Calculated properties

When V₁₂O₂₉ [C2/m] is calculated with r2SCAN, the volume of the conventional unit cell is 995.5 Å³ and the number of formula units Z is 2. When cubic Laves phase NaPt₂ is calculated with r2SCAN, the cell volume (Z = 8) is 423.4 Å³.